{"formula": "Li5Ni7O12", "sg": "C2", "xc": "r2SCAN+U", "effective mass of electrons [m0]": 2.70}